Crystal  Space group  Theory  Volume of the conventional unit cell [Å³]  Number of formula units Z
Cd6GeTe8  Imm2  r2SCAN+rVV10  1024  2
MgHfIrIn  F-43m  DFT (r2SCAN)  282.9  4